Calculations on tetragonal Ta$_2$FeB$_2$ [P4/mbm] with DFT-r2SCAN yield a vibrational entropy (50 K) of 4.5 J/(mol K), a vibrational entropy (100 K) of 24.0 J/(mol K), a vibrational entropy (200 K) of 66.0 J/(mol K), a vibrational entropy (298 K) of 101.5 J/(mol K), a vibrational entropy (600 K) of 176.5 J/(mol K) and a vibrational entropy (1000 K) of 237.5 J/(mol K).
Calculations on orthorhombic Mg$_3$Ir$_8$B$_6$ [Fmmm] with DFT-r2SCAN yield an energy above hull of 7 meV/atom, a cohesive energy of 6.29 eV/atom, a states at Fermi level of 0.16 per eV per atom, an unenhanced Sommerfeld coefficient of 6.5 mJ/(mol K²), a density of 12.66 g/cm³ and a formation energy with spin-orbit coupling of -0.433 eV/atom.
Calculations on HoAsSe [Pnma] with DFT-r2SCAN yield an isochoric heat capacity (50 K) of 26.7 J/(mol K), an isochoric heat capacity (100 K) of 54.3 J/(mol K), an isochoric heat capacity (200 K) of 68.7 J/(mol K), an isochoric heat capacity (298 K) of 72.0 J/(mol K), an isochoric heat capacity (600 K) of 74.1 J/(mol K) and an isochoric heat capacity (1000 K) of 74.7 J/(mol K).
Calculations on cubic PdCuZn$_2$ [Fm$\bar{3}$m] with DFT-r2SCAN yield an energy above hull of 25 meV/atom, a cohesive energy of 3.06 eV/atom, a states at Fermi level of 0.30 per eV per atom, an unenhanced Sommerfeld coefficient of 2.80 mJ/(mol K²) and a density of 9.39 g/cm³.
Calculations on cubic ordered Ga$_{0.75}$Al$_{0.25}$P [P$\bar{4}$3m] with DFT-r2SCAN yield an isochoric heat capacity (50 K) of 8.0 J/(mol K), an isochoric heat capacity (100 K) of 20.2 J/(mol K), an isochoric heat capacity (200 K) of 36.2 J/(mol K), an isochoric heat capacity (298 K) of 42.8 J/(mol K), an isochoric heat capacity (600 K) of 48.0 J/(mol K) and an isochoric heat capacity (1000 K) of 49.2 J/(mol K).
Calculations on monoclinic ordered LaSn$_{0.5}$Si$_{0.5}$ [P2$_1$/m] with DFT-r2SCAN yield an energy above hull of 42 meV/atom, a cohesive energy of 4.77 eV/atom, a states at Fermi level of 0.57 per eV per atom, an unenhanced Sommerfeld coefficient of 2.66 mJ/(mol K²), a density of 6.05 g/cm³ and a formation energy with spin-orbit coupling of -0.825 eV/atom.
With PBEsol+DMFT, we obtain for V3Cu [Cmmm] an electronic heat capacity coefficient γ of 10.924 mJ/(mol K²).
Calculations on B2 ScCu [Pm$\bar{3}$m] with PET-OMAD-S (machine-learned potential) yield a mean linear thermal expansion coefficient at 300 K of 14.21 10⁻⁶/K, a mean Grüneisen parameter at 300 K of 1.609, a heat capacity at constant pressure at 300 K of 48.62 J/(mol K) and an entropy at 298.15 K of 73.22 J/(mol K).
Calculations on a-Al$_2$O$_3$-Nb$_2$O$_5$ (molar ratio 79:21) with r2SCAN+rVV10 (remark: a learned potential made the glass) yield a vibrational entropy at 300 K of 1.72 k_B per atom and a zero-point energy of 86.5 meV/atom.
With DFT-r2SCAN, we obtain for cubic Y$_{10}$Mn$_{13}$C$_{18}$ [I$\bar{4}$3m] an energy above hull of 0.0 meV/atom, a cohesive energy of 5.72 eV/atom, a states at Fermi level of 0.10 per eV per atom, an unenhanced Sommerfeld coefficient of 9.4 mJ/(mol K²) and a density of 5.74 g/cm³.
With DFT-r2SCAN, we obtain for Pd3Sn with Ni on 5 of 15 Pd sites (remark: it fails the test of stability) a volume change on forming from the elements of -11.95 %, a heat of formation of -0.3737 eV/atom and an energy above competing phases of 0.0600 eV/atom.
With a learned potential, harmonic, at constant volume, without any electrons' part, on a structure that the potential relaxed and DFT didn't, we obtain for orthorhombic ScNiAl$_2$ [Cmcm] a harmonic heat capacity at 298 K by a learned potential of 89.2 J/(mol K).
With DFT-r2SCAN, we obtain for Cu$_6$Sn$_5$ (Cu → Au substitution at 3 of 12 Cu sites) a volume change on forming from the elements of -4.08 %, a heat of formation of -0.0730 eV/atom and an energy above competing phases of 0.016 eV/atom.
Calculations on Rh2AgCu3 [P4/mmm] with PBEsol+DMFT yield an electronic heat capacity coefficient γ of 27.804 mJ/(mol K²).
With DFT-r2SCAN, we obtain for rhombohedral Ca$_2$Cu$_{15}$Ga$_2$ [R$\bar{3}$m] an energy above hull of 37 meV/atom, a cohesive energy of 3.69 eV/atom, a states at Fermi level of 0.38 per eV per atom, an unenhanced Sommerfeld coefficient of 16.9 mJ/(mol K²) and a density of 7.40 g/cm³.
With DFT-r2SCAN, we obtain for hexagonal Mg$_2$PdGa [P6$_3$/mmc] an energy above hull of 0.0 meV/atom, a cohesive energy of 3.09 eV/atom, a states at Fermi level of 0.27 per eV per atom, an unenhanced Sommerfeld coefficient of 2.56 mJ/(mol K²) and a density of 5.20 g/cm³.
With DFT-r2SCAN, we obtain for monoclinic VPd$_8$Al$_2$ [C2/m] an energy above hull of 40 meV/atom, a cohesive energy of 4.59 eV/atom, a states at Fermi level of 0.44 per eV per atom, an unenhanced Sommerfeld coefficient of 11.3 mJ/(mol K²) and a density of 9.90 g/cm³.
With DFT-r2SCAN, we obtain for orthorhombic TiSn$_3$O$_8$ [Immm] an isochoric heat capacity (50 K) of 24 J/(mol K), an isochoric heat capacity (100 K) of 80 J/(mol K), an isochoric heat capacity (200 K) of 170 J/(mol K), an isochoric heat capacity (298 K) of 222 J/(mol K), an isochoric heat capacity (600 K) of 275 J/(mol K) and an isochoric heat capacity (1000 K) of 290 J/(mol K).
With PET-MAD, harmonic, at constant volume, on a structure that the potential relaxed and DFT didn't, we obtain for monoclinic Ru$_3$As$_2$ [C2/m] a harmonic heat capacity at 298 K by a learned potential of 117.5 J/(mol K).
Calculations on Ni2ZrTe3 [C2/m] with DFT-r2SCAN yield an energy above hull of 56 meV/atom, a cohesive energy of 4.19 eV/atom, a states at Fermi level of 0.53 per eV per atom, an unenhanced Sommerfeld coefficient of 7.44 mJ/(mol K²), a density of 6.82 g/cm³ and a formation energy with spin-orbit coupling of -0.548 eV/atom.
Calculations on Cs2RbAs [P63/mmc] with r2SCAN+rVV10 yield a vibrational entropy (50 K) of 69.2 J/(mol K), a vibrational entropy (100 K) of 128.8 J/(mol K), a vibrational entropy (200 K) of 195.2 J/(mol K), a vibrational entropy (298 K) of 234.4 J/(mol K), a vibrational entropy (600 K) of 303.6 J/(mol K) and a vibrational entropy (1000 K) of 354.8 J/(mol K).
Calculations on a-Al$_2$O$_3$–SiO$_2$–La$_2$O$_3$ (48.4 mol% Al$_2$O$_3$, 36.1 mol% SiO$_2$, 15.6 mol% La$_2$O$_3$) with r2SCAN+rVV10 (remark: a learned potential made the glass) yield a vibrational entropy at 300 K of 1.94 k_B per atom and a zero-point energy of 87.1 meV/atom.
With DFT-r2SCAN, we obtain for tetragonal LiY$_4$Se$_5$ [I4/m] an energy above hull of 1 meV/atom, a cohesive energy of 5.08 eV/atom, a states at Fermi level of 0.32 per eV per atom, an unenhanced Sommerfeld coefficient of 7.4 mJ/(mol K²) and a density of 5.37 g/cm³.
Calculations on hexagonal ZrCoHg [P$\bar{6}$2m] with PBEsol+DMFT yield an electronic heat capacity coefficient γ of 9.516 mJ/(mol K²).
With DFT-r2SCAN, we obtain for triclinic Ba$_2$Fe$_5$Ge$_4$ [P$\bar{1}$] an energy above hull of 112 meV/atom, a cohesive energy of 4.14 eV/atom, a states at Fermi level of 0.34 per eV per atom, an unenhanced Sommerfeld coefficient of 8.7 mJ/(mol K²) and a density of 6.19 g/cm³.
With DFT-r2SCAN, we obtain for Ca2MgIr3Ge4 [P-4m2] an energy above hull of 94 meV/atom, a cohesive energy of 4.87 eV/atom, a states at Fermi level of 0.53 per eV per atom, an unenhanced Sommerfeld coefficient of 12.4 mJ/(mol K²), a density of 8.66 g/cm³ and a formation energy with spin-orbit coupling of -0.583 eV/atom.
Calculations on Rb2IrBr2Cl4 [I4/mmm] with r2SCAN+rVV10 yield an energy above hull of 3 meV/atom, a cohesive energy of 3.32 eV/atom, a states at Fermi level of 0.57 per eV per atom, an unenhanced Sommerfeld coefficient of 12.15 mJ/(mol K²), a density of 4.48 g/cm³ and a formation energy with spin-orbit coupling of -1.402 eV/atom.
Calculations on rhombohedral Pd$_2$Pt$_2$Cu [R$\bar{3}$m] with DFT-r2SCAN yield an energy above hull of 96 meV/atom, a cohesive energy of 4.69 eV/atom, a states at Fermi level of 1.16 per eV per atom, an unenhanced Sommerfeld coefficient of 13.65 mJ/(mol K²), a density of 15.12 g/cm³ and a formation energy with spin-orbit coupling of -0.003 eV/atom.
Calculations on Rh5Pt [P4/mmm] with PBEsol+DMFT yield an electronic heat capacity coefficient γ of 23.568 mJ/(mol K²).
With DFT-r2SCAN, we obtain for rhombohedral SrCr$_6$S$_8$ [R$\bar{3}$] an energy above hull of 29 meV/atom, a cohesive energy of 4.22 eV/atom, a states at Fermi level of 0.09 per eV per atom, an unenhanced Sommerfeld coefficient of 3.0 mJ/(mol K²) and a density of 3.85 g/cm³.
Calculations on trigonal SrPtWO$_6$ [P312] with DFT-r2SCAN yield an isochoric heat capacity (50 K) of 36.0 J/(mol K), an isochoric heat capacity (100 K) of 77.4 J/(mol K), an isochoric heat capacity (200 K) of 134.1 J/(mol K), an isochoric heat capacity (298 K) of 169.2 J/(mol K), an isochoric heat capacity (600 K) of 207.0 J/(mol K) and an isochoric heat capacity (1000 K) of 217.8 J/(mol K).
Calculations on trigonal Sr$_3$Ta$_2$TiO$_9$ [P$\bar{3}$m1] (-1.6% uniaxial strain along [11-20]) with PBEsol+DMFT yield an electronic heat capacity coefficient γ of 12.06 mJ/(mol K²).